Calculated properties

Mg2RhZn in Pm was studied in r2SCAN meta-GGA, where its energy above the hull (EAH) equals 49 meV atom⁻¹, its cohesive energy equals 2.96 eV/atom, its DOS(EF) equals 0.30 per eV per atom, its bare electronic specific heat coefficient γ equals 2.88 mJ/(mol K²) and its ρ equals 5.70 g cm⁻³.

Within r2SCAN meta-GGA, CmS in Fm-3m is found to have an energy above the hull (EAH) of 0.0 meV atom⁻¹, a cohesive energy of 5.51 eV/atom, a DOS(EF) of 0.48 per eV per atom, a bare electronic specific heat coefficient γ of 1.35 ×10⁻⁴ k_B/K per atom, a ρ of 10.4 g cm⁻³ and a total moment μ_tot of 0.00 μB per formula unit.

V6FeRu in Pm-3 was studied in r2SCAN meta-GGA, where its energy above the hull (EAH) equals 40 meV atom⁻¹, its cohesive energy equals 5.06 eV/atom, its DOS(EF) equals 0.93 per eV per atom, its bare electronic specific heat coefficient γ equals 17.44 mJ/(mol K²) and its ρ equals 7.39 g cm⁻³.

SrIrSn3 in I4mm was studied in r2SCAN meta-GGA, where its energy above the hull (EAH) equals 8 meV atom⁻¹, its cohesive energy equals 4.26 eV/atom, its DOS(EF) equals 0.33 per eV per atom, its bare electronic specific heat coefficient γ equals 3.90 mJ/(mol K²), its ρ equals 8.19 g cm⁻³ and its E_form (SOC) equals -0.512 eV/atom.

Within r2SCAN meta-GGA, Sc3Mg3In2 in Pmmm is found to have an energy above the hull (EAH) of 26 meV atom⁻¹, a cohesive energy of 3.06 eV/atom, a DOS(EF) of 0.63 per eV per atom, a bare electronic specific heat coefficient γ of 11.84 mJ/(mol K²) and a ρ of 4.08 g cm⁻³.

Within r2SCAN meta-GGA, U2FeAl20 in I-42m is found to have an energy above the hull (EAH) of 51 meV atom⁻¹, a cohesive energy of 3.89 eV/atom, a DOS(EF) of 0.45 per eV per atom, a bare electronic specific heat coefficient γ of 24.6 mJ/(mol K²), a ρ of 4.44 g cm⁻³ and an E_form (SOC) of -0.096 eV/atom.

Within r2SCAN meta-GGA, CaGa8 in I4/mmm is found to have an energy above the hull (EAH) of 172 meV atom⁻¹, a cohesive energy of 2.82 eV/atom, a DOS(EF) of 0.35 per eV per atom, a bare electronic specific heat coefficient γ of 7.38 mJ/(mol K²) and a ρ of 5.77 g cm⁻³.

IrSnBi in F-43m was studied in r2SCAN meta-GGA, where its energy above the hull (EAH) equals 131 meV atom⁻¹, its cohesive energy equals 4.28 eV/atom, its DOS(EF) equals 0.58 per eV per atom, its bare electronic specific heat coefficient γ equals 4.11 mJ/(mol K²), its ρ equals 12.35 g cm⁻³ and its E_form (SOC) equals -0.002 eV/atom.

Within r2SCAN meta-GGA, SrMgZnSi2 in I-4m2 is found to have an energy above the hull (EAH) of 25 meV atom⁻¹, a cohesive energy of 3.22 eV/atom, a DOS(EF) of 0.18 per eV per atom, a bare electronic specific heat coefficient γ of 2.10 mJ/(mol K²) and a ρ of 3.75 g cm⁻³.

NbTeSe in P3m1 was studied in r²SCAN+rVV10, where its energy above the hull (EAH) equals 59 meV atom⁻¹, its cohesive energy equals 4.72 eV/atom, its DOS(EF) equals 0.71 per eV per atom, its bare electronic specific heat coefficient γ equals 5.01 mJ/(mol K²), its ρ equals 6.77 g cm⁻³ and its E_form (SOC) equals -0.726 eV/atom.

Within r2SCAN meta-GGA, antiperovskite Mn3AgN in Pm-3m is found to have an energy above the hull (EAH) of 0.0 meV atom⁻¹, a cohesive energy of 3.79 eV/atom, a DOS(EF) of 0.25 per eV per atom, a bare electronic specific heat coefficient γ of 2.95 mJ/(mol K²) and a ρ of 7.31 g cm⁻³.

Within r2SCAN meta-GGA, PrRh3B2 in P6/mmm is found to have an energy above the hull (EAH) of 18 meV atom⁻¹, a DOS(EF) of 0.52 per eV per atom, a bare electronic specific heat coefficient γ of 7.38 mJ/(mol K²) and a ρ of 9.64 g cm⁻³.

double perovskite Ca2FeReO6 was studied in r2SCAN meta-GGA, where its energy above the hull (EAH) equals 0.0 meV atom⁻¹, its cohesive energy equals 5.77 eV/atom, its DOS(EF) equals 0.34 per eV per atom, its bare electronic specific heat coefficient γ equals 8.1 mJ/(mol K²), its ρ equals 6.09 g cm⁻³ and its E_form (SOC) equals -2.419 eV/atom.

WNiB in Pnma was studied in r2SCAN meta-GGA, where its energy above the hull (EAH) equals 14 meV atom⁻¹, its cohesive energy equals 6.64 eV/atom, its DOS(EF) equals 0.55 per eV per atom, its bare electronic specific heat coefficient γ equals 3.90 mJ/(mol K²), its ρ equals 13.72 g cm⁻³ and its E_form (SOC) equals -0.356 eV/atom.

LiMnNiGe in F-43m was studied in r2SCAN meta-GGA, where its energy above the hull (EAH) equals 8 meV atom⁻¹, its cohesive energy equals 3.68 eV/atom, its DOS(EF) equals 0.17 per eV per atom, its bare electronic specific heat coefficient γ equals 1.60 mJ/(mol K²) and its ρ equals 6.53 g cm⁻³.

TiNiRhIn in I-4m2 was studied in r2SCAN meta-GGA, where its energy above the hull (EAH) equals 70 meV atom⁻¹, its cohesive energy equals 4.82 eV/atom, its DOS(EF) equals 0.33 per eV per atom, its bare electronic specific heat coefficient γ equals 3.16 mJ/(mol K²) and its ρ equals 9.10 g cm⁻³.

Fe6CoPt in R-3m was studied in r2SCAN meta-GGA, where its energy above the hull (EAH) equals 17 meV atom⁻¹, its cohesive energy equals 4.96 eV/atom, its DOS(EF) equals 0.39 per eV per atom, its bare electronic specific heat coefficient γ equals 7.44 mJ/(mol K²), its ρ equals 10 g cm⁻³ and its E_form (SOC) equals -0.158 eV/atom.

Y2RhPt in Pmc2_1 was studied in r2SCAN meta-GGA, where its energy above the hull (EAH) equals 24 meV atom⁻¹, its cohesive energy equals 5.93 eV/atom, its DOS(EF) equals 0.49 per eV per atom, its bare electronic specific heat coefficient γ equals 4.60 mJ/(mol K²), its ρ equals 9.15 g cm⁻³ and its E_form (SOC) equals -1.069 eV/atom.

VFe in Pm-3m was studied in r2SCAN meta-GGA, where its energy above the hull (EAH) equals 55 meV atom⁻¹, its cohesive energy equals 4.72 eV/atom, its DOS(EF) equals 0.83 per eV per atom, its bare electronic specific heat coefficient γ equals 3.94 mJ/(mol K²) and its ρ equals 7.01 g cm⁻³.

ScSe in Cmcm was studied in r²SCAN+rVV10, where its energy above the hull (EAH) equals 140 meV atom⁻¹, its cohesive energy equals 5.18 eV/atom, its DOS(EF) equals 0.43 per eV per atom, its bare electronic specific heat coefficient γ equals 2.04 mJ/(mol K²) and its ρ equals 4.59 g cm⁻³.

La4As3O4 in Amm2 was studied in r2SCAN meta-GGA, where its energy above the hull (EAH) equals 0.0 meV atom⁻¹, its cohesive energy equals 6.01 eV/atom, its DOS(EF) equals 0.07 per eV per atom, its bare electronic specific heat coefficient γ equals 1.9 mJ/(mol K²) and its ρ equals 5.95 g cm⁻³.

Within r2SCAN meta-GGA, CaZn4 in I4/mmm is found to have an energy above the hull (EAH) of 85 meV atom⁻¹, a cohesive energy of 1.78 eV/atom, a DOS(EF) of 0.29 per eV per atom, a bare electronic specific heat coefficient γ of 3.45 mJ/(mol K²) and a ρ of 5.66 g cm⁻³.

AgZn2GaSe4 in Pm was studied in r2SCAN meta-GGA, where its energy above the hull (EAH) equals 57 meV atom⁻¹, its cohesive energy equals 2.98 eV/atom, its DOS(EF) equals 0.004 per eV per atom, its bare electronic specific heat coefficient γ equals 0.072 mJ/(mol K²) and its ρ equals 5.40 g cm⁻³.

Au5In2Ge2 in C2/m was studied in r2SCAN meta-GGA, where its energy above the hull (EAH) equals 80 meV atom⁻¹, its cohesive energy equals 3.34 eV/atom, its DOS(EF) equals 0.34 per eV per atom, its bare electronic specific heat coefficient γ equals 7.20 mJ/(mol K²), its ρ equals 11.8 g cm⁻³ and its E_form (SOC) equals -0.054 eV/atom.

Within r2SCAN meta-GGA, La2Cu2Si3 in Cmcm is found to have an energy above the hull (EAH) of 86 meV atom⁻¹, a cohesive energy of 4.87 eV/atom, a DOS(EF) of 0.18 per eV per atom, a bare electronic specific heat coefficient γ of 2.94 mJ/(mol K²) and a ρ of 5.93 g cm⁻³.

Within r²SCAN+rVV10, anti-Th3P4-type La4Bi3 is found to have an energy above the hull (EAH) of 16 meV atom⁻¹, a cohesive energy of 4.64 eV/atom, a DOS(EF) of 0.68 per eV per atom, a bare electronic specific heat coefficient γ of 11.27 mJ/(mol K²), a ρ of 8.19 g cm⁻³ and an E_form (SOC) of -1.109 eV/atom.

Ru2Te3Se in Pm was studied in r²SCAN+rVV10, where its energy above the hull (EAH) equals 141 meV atom⁻¹, its cohesive energy equals 4.24 eV/atom, its DOS(EF) equals 0.24 per eV per atom, its bare electronic specific heat coefficient γ equals 3.48 mJ/(mol K²), its ρ equals 7.96 g cm⁻³ and its E_form (SOC) equals -0.302 eV/atom.

Within r²SCAN+rVV10, Sr2AgAu3Sb4 in P-4m2 is found to have an energy above the hull (EAH) of 64 meV atom⁻¹, a cohesive energy of 3.52 eV/atom, a DOS(EF) of 0.29 per eV per atom, a bare electronic specific heat coefficient γ of 6.8 mJ/(mol K²), a ρ of 8.88 g cm⁻³ and an E_form (SOC) of -0.558 eV/atom.

Within r2SCAN meta-GGA, IrIn3 in Pnma is found to have an energy above the hull (EAH) of 0.0 meV atom⁻¹, a cohesive energy of 3.85 eV/atom, a DOS(EF) of 0.37 per eV per atom, a bare electronic specific heat coefficient γ of 3.48 mJ/(mol K²), a ρ of 10.66 g cm⁻³ and an E_form (SOC) of -0.263 eV/atom.

SrScPt2In in I-4m2 was studied in r2SCAN meta-GGA, where its energy above the hull (EAH) equals 59 meV atom⁻¹, its cohesive energy equals 4.91 eV/atom, its DOS(EF) equals 0.57 per eV per atom, its bare electronic specific heat coefficient γ equals 6.65 mJ/(mol K²), its ρ equals 9.26 g cm⁻³ and its E_form (SOC) equals -0.979 eV/atom.

Within r2SCAN meta-GGA, TiTa4Ir5 in P4/mmm is found to have an energy above the hull (EAH) of 10 meV atom⁻¹, a cohesive energy of 7.92 eV/atom, a DOS(EF) of 0.68 per eV per atom, a bare electronic specific heat coefficient γ of 16.0 mJ/(mol K²), a ρ of 18.42 g cm⁻³ and an E_form (SOC) of -0.709 eV/atom.

half-Heusler MgPtSn was studied in r2SCAN meta-GGA, where its energy above the hull (EAH) equals 0.0 meV atom⁻¹, its cohesive energy equals 4.28 eV/atom, its DOS(EF) equals 0.41 per eV per atom, its bare electronic specific heat coefficient γ equals 2.91 mJ/(mol K²), its ρ equals 8.99 g cm⁻³ and its E_form (SOC) equals -0.709 eV/atom.